trichromium silicide (Pm-3n) by r2SCAN+rVV10 => unit cell volume 89.38 Å³, number of formula units Z 2, volume per atom 11.17 Å³
KSr2Ca3 (P4/mmm) by PET-MAD-S 1.6 (machine-learned potential) => unit cell volume 306.3 Å³, number of atoms in the cell 6, volume per atom 51.05 Å³
AlZnSbS (R3m) by mBEEF => unit cell volume (hexagonal axes, Z = 3) 298.3 Å³
zinc-blende InSb (F-43m) by DFT-r2SCAN => unit cell volume 282.0 Å³, number of formula units Z 4
TcRb₂OF₄ (Cmcm) by DFT-r2SCAN => unit cell volume 609.9 Å³, number of formula units Z 4, volume per atom 19.06 Å³
Pb2BiCl (R-3m) by r2SCAN+rVV10 => unit cell volume (hexagonal axes, 12 atoms) 384.6 Å³
CrAcBaO₄ (I4mm) by r2SCAN+U => unit cell volume 205.2 Å³, number of formula units Z 2
RbO (P6₃/mmc) by PET-OMAD-S (machine-learned potential) => unit cell volume 163.8 Å³, number of atoms in the cell 8
CdPt₅P (P4/mmm) by DFT-PBEsol => unit cell volume (7 atoms) 108.1 Å³
Cd6ZnTe7 (R3m) by MACE-MPA-0 (machine-learned potential) => unit cell volume (hexagonal axes, 42 atoms) 1503 Å³
ZnMn₂Ca₃P₄ (P3m1) by r2SCAN+rVV10 => unit cell volume (10 atoms) 211.9 Å³
GaNiNd (Pnma) by DFT-PBE => unit cell volume (Z = 4) 231.4 Å³